Computed values

Compound	Space group	Case	Theory	Remark	Result
GaAl2N3	Cm	Al on Ga's site, site 2a at 0 0 0, in the growth that favours it most	r2SCAN with HSE06 band edges	Its formation energy is below zero at every Fermi level, so either the crystal takes up this defect in bulk, or a competing phase that would limit it isn't listed	defect formation energy at the valence band maximum (q = 0) -0.11 eV
Ca2AsI	No. 166	n-type conduction	r2SCAN with spin–orbit coupling	-	Seebeck coefficient S at T = 900 K and doping concentration 1e+18 cm⁻³ -651 uV/K; Seebeck coefficient S at T = 900 K and doping concentration 1e+19 cm⁻³ -453 uV/K; Seebeck coefficient S at T = 900 K and doping concentration 1e+20 cm⁻³ -260 uV/K; Seebeck coefficient S at T = 900 K and doping concentration 1e+21 cm⁻³ -97 uV/K
Cu12Zn3Ge (copper zinc germanide)	No. 123	-	DFT-r2SCAN	-	unscreened free-carrier plasma energy ħω_p 7.56 eV; minimum unscreened plasma energy over polarizations 7.11 eV; position of the lowest plasmon resonance 12.91 eV; plasmonic FOM (−Re ε/Im ε) at 633 nm 2.4; fraction of incident sunlight absorbed by an opaque specimen 20 %; T_vis of a 10 nm film 42 %
Mg-Ti-Rh-Al compound MgTiRhAl	No. 216	-	DFT-r2SCAN	-	average on-site force constant of Mg 137 N/m; average on-site force constant of Ti 178 N/m; average on-site force constant of Rh 131 N/m; average on-site force constant of Al 136 N/m
Ho6OsO12	R-3	-	r2SCAN+rVV10	4f moments left out; the magnetic order is undecided	magnetization M 0.11 μB per atom
V2Hf2GeSi	No. 99	-	DFT-r2SCAN	-	shear modulus G 86.2 GPa; tensile modulus 221 GPa; transverse contraction ratio 0.28; ρ_calc 9.61 g/cm^3; bulk modulus of elasticity 168 GPa; universal anisotropy index A^U 3.1
baddeleyite-type NbON	P21/c	-	a fit to the RPA's screening (on r2SCAN's bands)	-	reciprocal screening length 1.49 Å⁻¹
FeCoP4 (iron cobalt phosphide)	No. 10	-	DFT-r2SCAN	-	shear modulus G 146 GPa; tensile modulus 342 GPa; transverse contraction ratio 0.17; ρ_calc 5.15 g/cm^3; bulk modulus of elasticity 166 GPa; universal anisotropy index A^U 0.79
SrCuMnS3 (strontium copper manganese sulfide)	No. 11	-	DFT-r2SCAN	-	volume 19.2 Å³ per atom
Mg5ZnO6 (magnesium zinc oxide)	No. 10	-	DFT-r2SCAN	-	calculated E_gap 4.46 eV
NbCr2 on O-terminated diamond(001)	-	-	r2SCAN with HSE06 band edges	this method failed its lab check	Schottky barrier to the conduction band 3.07 eV; Schottky barrier to the valence band 2.23 eV
CaB2C2	No. 140	-	DFT-HSE06	-	calculated E_gap 0.98 eV